According to PBEsol, ZrTiIr (space group Imma) has an E_f of -0.8 eV/atom.
According to MACE-MPA-0 (machine-learned potential), NbVW2 (space group F-43m) has an E_f of -0.1 eV/atom.
According to r2SCAN, NbNi2In (space group P4/mmm) has an E_f of -0.1 eV/atom.
According to r2SCAN, Ca2Cu4GeSi3 (space group P-4m2) has an E_f of -0.4 eV/atom.
At the PET-OMat-S (machine-learned potential) level, Zr2AuAg (space group Pmmm) (remark: doubtful: it relaxed to a cell whose proportions differ from the given one's by over 8%) shows an E_f of -0.3 eV/atom.
At the r2SCAN level, CuAl4O8H3 (space group P-6m2) shows an E_f of -2.4 eV/atom.
At the r2SCAN level, Cu13CrSi3S16 (space group P-43n) shows an E_f of -0.5 eV/atom.
According to PET-OMat-S (machine-learned potential), Hf2Cr3Pt (space group R-3m) has an E_f of -0.3 eV/atom.